{"formula": "tetragonal TaZn2Ga4", "sg": "I4/mmm, #139", "xc": "r2SCAN meta-GGA", "E_above_hull [meV/atom]": 26, "atomisation energy per atom [eV/atom]": 3.29, "D(EF) [per eV per atom]": 0.34, "bare electronic specific heat coefficient γ [mJ/(mol K²)]": 5.60, "calculated density [g/cm^3]": 8.38, "ΔHf (incl. SOC) [eV/atom]": -0.111}
{"formula": "Ti3Se", "sg": "I-4", "xc": "PBEsol+DMFT at 600 K with a fixed double counting", "magnetic-ion character at the poorer band edge in DMFT, set to 0 if gapless or if a wide band determines the gap [%]": 0.00, "electronic heat capacity coefficient by DMFT [mJ/(mol K²)]": 9.48}